Computed values

We ran DFT (r2SCAN) on NbZn3Al3 (R-3m, No. 166) and found that its cell volume V (hexagonal axes, 21 atoms) is 354.7 Å³ and its volume per atom is 16.89 Å³.
When GeTiCSn (P3m1, No. 156) is calculated with MACE-MPA-0 (machine-learned potential) (remark: doubtful: it relaxed to a cell whose proportions differ from the given one's by over 8%), the cell volume (4 atoms) is 75.88 Å³.
When KBaMn4P4 (P4/mmm) is calculated with DFT (r2SCAN), the conventional cell volume (10 atoms) is 210.4 Å³.
We ran MACE-MPA-0 (machine-learned potential) on MgCdZn2O4 (Cm, No. 8) and found that its unit cell volume is 214.5 Å³ and its number of formula units Z is 2.
We ran r²SCAN+D4 on AlGeTe3 (R-3) and found that its unit cell volume (hexagonal axes) is 893.4 Å³ and its number of atoms in the cell is 30.
We ran DFT (r2SCAN) on CeCu4Al2 (Pnma, No. 62) and found that its unit cell volume (28 atoms) is 431.5 Å³.
When CdZn2S3 (Cmc2_1, No. 36) is calculated with DFT-PBEsol, the volume of the unit cell (24 atoms) is 502.1 Å³ and the volume per atom is 20.92 Å³.
When Al2Te3 (Cc, No. 9) is calculated with r²SCAN+rVV10, the volume of the unit cell is 637.6 Å³ and the number of atoms in the cell is 20.
When W2CrNiB3 (Cmcm, No. 63) is calculated with r²SCAN+rVV10, the volume of the conventional unit cell (Z = 4) is 270.5 Å³.
We ran r²SCAN+D3(BJ) on In3BN2Sb2 (Pm, No. 6) and found that its conventional cell volume is 164.9 Å³ and its number of atoms in the cell is 8.
When ordered In0.5Ga0.25Al0.25As (Pm, No. 6) is calculated with optB88-vdW, the unit-cell volume is 214.2 Å³ and the number of atoms in the cell is 8.
When Si3C2Ge (Cm) is calculated with PET-MAD-S 1.6 (machine-learned potential), the cell volume is 167.4 Å³ and the number of formula units Z is 2.
We ran DFT (r2SCAN) on GeSiO4 (C222_1, No. 20) and found that its unit cell volume is 344.0 Å³, its number of formula units Z is 4 and its volume per atom is 14.33 Å³.
We ran hybrid DFT (HSE06) on LiAgMgGaAlS5 (P2_1, No. 4) and found that its volume of the conventional unit cell (Z = 2) is 423.8 Å³ and its volume per atom is 21.19 Å³.
When BiAlF6 (R-3, No. 148) is calculated with DFT-PBEsol, the cell volume (hexagonal axes, 24 atoms) is 351.1 Å³ and the volume per atom is 14.63 Å³.
We ran DFT-PBEsol on Sc4Ge2C (I4/mmm, No. 139) and found that its cell volume V is 259.0 Å³ and its number of formula units Z is 2.
We ran DFT-PBEsol on wurtzite CdTe (P63mc) and found that its unit cell volume (Z = 2) is 136.9 Å³.
When Cs3CuO3 (P6_3/m, No. 176) is calculated with DFT (r2SCAN), the cell volume V is 369.5 Å³ and the number of atoms in the cell is 14.
We ran DFT (LDA) on Hf2GeSb3 (P-4m2, No. 115) and found that its volume of the conventional unit cell (6 atoms) is 128.3 Å³ and its volume per atom is 21.39 Å³.
We ran DFT (r2SCAN) on MnFeSi8 (Cmmm, No. 65) and found that its cell volume V is 287.4 Å³ and its number of atoms in the cell is 20.
When CsRbPb2Br6 (P4/mmm) is calculated with SevenNet-0 (machine-learned potential), the volume of the unit cell (20 atoms) is 861.5 Å³.
We ran EAM (force field) on CoPt2Ni (I4/mmm, No. 139) and found that its conventional cell volume (Z = 2) is 102.0 Å³.
We ran TM on TaV4W (F-43m) and found that its volume of the unit cell (24 atoms) is 347.9 Å³.
When AgCuGaBS4 (P2221) is calculated with r²SCAN+rVV10, the cell volume V is 276.5 Å³ and the number of atoms in the cell is 16.
When Rh2Al3 (I4/mmm, No. 139) is calculated with hybrid DFT (HSE06), the volume of the conventional unit cell is 136.3 Å³ and the number of formula units Z is 2.
We ran DFT-PBE on K2PtBr6 (P2_1/c, No. 14) and found that its unit cell volume is 598.3 Å³ and its number of formula units Z is 2.
We ran PET-MAD-S 1.6+D3(BJ) (machine-learned potential) on Na3Li3Cl4I2 (P2/m) and found that its unit cell volume (Z = 1) is 265.1 Å³.
When Al6As2PSb3 (P31m, No. 157) is calculated with DFT-PBEsol, the unit cell volume is 306.3 Å³ and the number of atoms in the cell is 12.
When SrAl2Si2 (P-3m1, No. 164) is calculated with SevenNet-l3i5 (machine-learned potential), the conventional cell volume (5 atoms) is 114.2 Å³.
When Li3NiCoMnO6 (C2, No. 5) is calculated with BLYP, the conventional cell volume (24 atoms) is 212.4 Å³ and the volume per atom is 8.850 Å³.
When FrLiMgPo2 (I-4m2, No. 119) is calculated with r²SCAN+rVV10, the unit cell volume is 360.5 Å³ and the number of formula units Z is 2.
We ran DFT (r2SCAN) on TiTa6Nb2 (P-3m1) and found that its volume of the unit cell is 161.2 Å³, its number of formula units Z is 1 and its volume per atom is 17.91 Å³.